First-principles data

V6RhPt in Pm-3 by DFT-r2SCAN -> volume per atom 13.5 Å3/atom